Simulation summary

At the GAM level, MgMn3SeTe3 (space group Amm2) (on the lattice of MgZn3SeTe3) shows a net moment of 1.9 μB per atom.
At the LDA level, SrCaSb2O4Cl2 (space group Amm2) shows a volume of 17 Å³ per atom.
According to r2SCAN+rVV10, tetragonal Ga2GePo (space group I-42d, #122) has a quadrupole coupling size (Ge) of 3.91 MHz, a highest NQR line (Ge) of 0.651 MHz, a field gradient Vzz (Po) of -6.96 ×10²¹ V/m² and a field gradient's asymmetry (Po) of 0.00.
At the r2SCAN level, monoclinic BiAu3Ba6 (space group P2_1/m, #11) shows a calculated band gap of 0.0 eV.
According to r2SCAN, monoclinic Ta4Mg2Se3S5 (space group Pm, #6) has a density of 7.314 g/cm³, a mean distance to the nearest neighbour of 2.502 Å, a lattice constant a of 5.846 Å, a lattice constant b of 3.423 Å, a lattice constant c of 13.27 Å and a β of the conventional cell of 90.96 °.
According to r2SCAN, SrIr4Zn8 (space group I4/mmm) has an absorption of a small sphere in water (400 to 700 nm) of 24 μm²/μm³ and an absorption of a small sphere in water (700 to 1350 nm) of 6.3 μm²/μm³.
According to r2SCAN, monoclinic Ti4LiO8 (space group Cm, #8) (remark: the magnetic order is undecided) has a net moment of 0.1 μB per atom.
According to r2SCAN, monoclinic RuCo3La8 (space group Cm, #8) has an elastic constant (C46) of 0.6 GPa.